Simulation summary

crystal	space group	case	functional	DOS effective mass including valley degeneracy at room temperature [m0]	band-edge effective density of states at room temperature [×10¹⁹ per cm³]	modelled thermopower at room temperature for a carrier density of 1 × 10¹⁸ cm⁻³ [uV/K]	modeled (S²σ)_max at room temperature [μW/(cm K²)]	electronic part of the relative permittivity (ε_el)	total dielectric constant (electronic + ionic)
monoclinic ZrO2	P21/c	holes	PBEsol on HSE06 bands	3.6	17	610	4.5	4.60	20.5
rhombohedral aluminium fluoride	-	electrons as charge carriers	PBEsol on HSE06 bands	0.54	1.0	-360	2.7	1.90	4.7